| crystal | space group | case | theory | result |
|---|---|---|---|---|
| orthorhombic silicon ditelluride | Ibam, #72 | (010) facet, terminated by Te over Si | r²SCAN+rVV10 | displacement of surface tellurium atoms away from the middle of the slab 0.10 angstrom |
| tetragonal Sr3Cu2Sc2O5S2 | I4/mmm, #139 | (101) facet, terminated by a half-occupied layer of Sr over O | r2SCAN | displacement of surface strontium atoms away from the middle of the slab -0.44 angstrom |
| tetragonal Sc4Pt5In | P4/mmm, #123 | (101) facet, terminated by a half-occupied layer of PtIn over ScPt | r2SCAN | displacement of surface platinum atoms away from the middle of the slab -0.21 angstrom; displacement of surface indium atoms away from the middle of the slab 0.06 angstrom |
| orthorhombic Mg3Nb2O8 | Cmce, #64 | (010) facet, terminated by a half-occupied layer of MgO2 over 2 O | r2SCAN | displacement of surface magnesium atoms away from the middle of the slab -0.28 angstrom |